Calculated properties

Compound	Space group	Functional	Average copper spin moment with its induced spin polarisation included [Bohr magnetons]
Rb2CuBr4	P4/mmm	r2SCAN+U+rVV10	1